Calculated properties

AlN (aluminum nitride) was studied in DFT-r2SCAN, where its mass-specific heat capacity at 300 K equals 0.734 kJ/(kg K).

Within DFT-r2SCAN, the (001) surface of Pd5InAs (space group P4/mmm) (remark: on (001), with the saddle 0.37 eV below the gas) is found to have an energy barrier for dissociating gaseous H2S on the surface (r²SCAN) of 0.00 eV.

Within DFT-r2SCAN, YCuW2O8 (space group P2/c) is found to have an average atomic basin volume of yttrium from Bader analysis of 12.4 Å^3, an average atomic basin volume of copper from Bader analysis of 11.3 Å^3, an average atomic basin volume of tungsten from Bader analysis of 9.1 Å^3 and an average atomic basin volume of oxygen from Bader analysis of 13.1 Å^3.

SrMg4AgZn2 (space group R-3m, No. 166) was studied in DFT-r2SCAN, where its CIE L* equals 89, its CIELAB a* (+ red, − green) equals 1, its b* equals 1 and its C* equals 1.

Within r2SCAN+U, MnNbO4 (space group I-4m2) is found to have a minimum niobium–oxygen bond distance d_min of 1.94 Å and a minimum manganese–oxygen bond distance d_min of 1.97 Å.

Fm-3m Rh(100) on I4/mmm Sr3Ti2O7(001) was studied in r2SCAN+rVV10 (remark: this method failed a lab check: work of separation), where its work of separation equals 1.43 J/m^2.

Within DFT-PBEsol, Ba4Zn2Sb3P (space group Cm, No. 8) (remark: without LO-TO splitting) is found to have a maximum zone-center phonon frequency (no LO-TO splitting) of 244 cm-1.

Within r2SCAN+rVV10 with HSE06 band edges, a ScAlN2(010) [wurtzite (10-10)]/WSe2(0001) junction, fit 2 is found to have a VBO (film relative to the substrate) of 0.0920 eV and a CBO (film relative to the substrate) of 2.89 eV.